{"formula": "SrPd2Zn5 intermetallic", "sg": "Immm, #71", "xc": "r2SCAN", "E_hull [meV atom⁻¹]": 84, "atomisation energy per atom [eV per atom]": 2.55, "D(E_F) [per eV per atom]": 0.42, "Sommerfeld parameter γ from the bare DOS at E_F [mJ/(mol K²)]": 7.92, "calculated density [g/cm³]": 7.09}
{"formula": "Hf2Pt2Au intermetallic", "sg": "P4/mbm, #127", "xc": "r2SCAN", "E_hull [meV atom⁻¹]": 100, "atomisation energy per atom [eV per atom]": 6.48, "D(E_F) [per eV per atom]": 0.54, "Sommerfeld parameter γ from the bare DOS at E_F [mJ/(mol K²)]": 6.40, "calculated density [g/cm³]": 16.95, "ΔH_f (incl. SOC) [eV per atom]": -0.974}